Computed values

We ran r2SCAN+rVV10 on CsGaCl4 in I41/a and found that its mass per unit volume is 2.90 g/cm^3, its decomposition energy ΔE_d (compound minus competing phases) is 30 meV/atom and its cohesive energy per atom is 3.33 eV per atom.
When MgCr3O6 in R3 is calculated with r2SCAN, the mass per unit volume is 4.77 g/cm^3 and the cohesive energy per atom is 5.38 eV per atom.